According to r²SCAN, NbTi₂Sb [No. 123] has a spontaneous magnetization of 0.037 T and a P(EF) of 21 %. According to r2SCAN+rVV10, Hf₃MnTe₈ [No. 166] has a spontaneous magnetization of 0.11 T and a P(EF) of 55 %. According to r²SCAN, Zn₉Hf₂Y [No. 166] has a spontaneous magnetization of 0.11 T and a P(EF) of -14 %. At the r2SCAN+rVV10 level, UOSeI [R3m] shows a spontaneous magnetization of 0.12 T.